Calculated properties

With r2SCAN, we obtain for rhombohedral Ba3SrPt3 [#148] a net magnetic moment of 0.05 μB per atom.